With r2SCAN+rVV10, we obtain for Bi2SnCs2 (No. 12) a density ρ of 6.23 g cm⁻³ and a cohesive energy (E_coh) of 2.42 eV/atom.
With HSE06+D3, we obtain for CBi2 (No. 10) a density ρ of 9.39 g cm⁻³.
Calculations on melt-quenched amorphous Fe56Cr18B26 (at.%) with r²SCAN (remark: a learned potential made the glass) yield a density ρ of 7.02 g cm⁻³.
Calculations on In4ScLa (No. 191) with r²SCAN yield a density ρ of 6.946 g cm⁻³, an average nearest-neighbor distance ⟨dNN⟩ of 3.041 Å, an a-axis length of 4.964 Å, a lattice parameter c of 7.204 Å and an average nearest-neighbor distance at the 3-coordinate In site of 2.866 Å.
With r²SCAN, we obtain for PbGe3Sn2S2Se4 (No. 38) a density ρ of 5.737 g cm⁻³, an average nearest-neighbor distance ⟨dNN⟩ of 2.639 Å, an a-axis length of 5.820 Å, a cell length b of 5.818 Å, a lattice parameter c of 17.82 Å and a mean interatomic distance between lead and its 6 nearest neighbouring atoms of 2.957 Å.
Calculations on Ni2Sr2Si (No. 166) with r2SCAN+rVV10 (remark: elastically unstable) yield a density ρ of 4.24 g cm⁻³.
With r2SCAN+rVV10, we obtain for W2Se3S (No. 194) a density ρ of 8.79 g cm⁻³, an energy relative to the most stable decomposition products of 1 meV per atom and a cohesive energy (E_coh) of 5.35 eV/atom.
Calculations on Ni5K2Si4 (No. 12) with r²SCAN yield a density ρ of 4.02 g cm⁻³, an energy relative to the most stable decomposition products of 113 meV per atom, a cohesive energy (E_coh) of 4.25 eV/atom and a density of states at the Fermi level of 0.45 per eV per atom.
With r2SCAN+rVV10, we obtain for TiTeSe (P3m1) a density ρ of 5.66 g cm⁻³, an energy relative to the most stable decomposition products of -8 meV per atom, a cohesive energy (E_coh) of 4.43 eV/atom and a density of states at the Fermi level of 0.34 per eV per atom. Experimentally, TiTeSe (CdI2 type, P-3m1) has a density of 5.79 g/cm³ (X-ray diffraction).
With r2SCAN+U+rVV10, we obtain for GaCo2BiO5 (No. 2) a density ρ of 7.40 g cm⁻³ and an energy relative to the most stable decomposition products of 78 meV per atom.
With revTPSS, we obtain for Pd3Mn2 (No. 139) a density ρ of 10.05 g cm⁻³ and a density of states at the Fermi level of 0.33 per eV per atom.
Calculations on glassy SiO2–B2O3–CaO (79.3 mol% SiO2, 11.7 mol% B2O3, 8.9 mol% CaO) with r2SCAN+rVV10 (remark: a learned potential made the glass) yield a density ρ of 2.237 g cm⁻³, a modulus of elasticity of 52.3 GPa, a mean number of nearest neighbours around a cation of 3.96, an avg. bond length of 1.674 Å and an energy of formation of -2.91 eV/atom.
Calculations on Mg3MnPd4 (P4/mmm) with r²SCAN yield a density ρ of 7.41 g cm⁻³.
With r2SCAN+rVV10, we obtain for scandium(III) telluride (No. 167) a density ρ of 5.22 g cm⁻³, an energy relative to the most stable decomposition products of 37 meV per atom and a cohesive energy (E_coh) of 4.59 eV/atom. Experimentally, Sc2Te3 (phase not stated) has a density of 5.29 g/cm³ and a cohesive energy of 4.38 eV per atom (heats of formation).
Calculations on TiNiTe4 (No. 11) with r2SCAN+rVV10 yield a density ρ of 6.61 g cm⁻³, an energy relative to the most stable decomposition products of 50 meV per atom, a cohesive energy (E_coh) of 3.79 eV/atom and a density of states at the Fermi level of 0.51 per eV per atom.
With r2SCAN+rVV10, we obtain for SrBaS2 (No. 166) a density ρ of 4.02 g cm⁻³, an energy relative to the most stable decomposition products of 13 meV per atom and a cohesive energy (E_coh) of 5.04 eV/atom.